DFT results

With r2SCAN+rVV10, we obtain for NaLi2AgSr2S4 (Cm) (remark: doubtful: it includes the strain energy of another functional's geometry) a formation energy referenced to the Cm phases of NaLi3Sr2S4 and NaAg3Sr2S4 of 5.373 meV per atom. Calculations on Rb2WO2F4 (C2/m) with r2SCAN (remark: has imaginary modes; without LO-TO splitting) yield a maximum zone-center phonon frequency (no LO-TO splitting) of 872 1/cm.